First-principles data

HISS run on Y3ScO6 (R-3, No. 148), -2% uniaxial strain parallel to [11-20] finished: calculated smallest direct gap = 6.992 eV